DFT results

* MoZnAl2 (space group No. 139): DFT-r2SCAN (remark: doubtful) Drude plasma energy (along c) 1.989 eV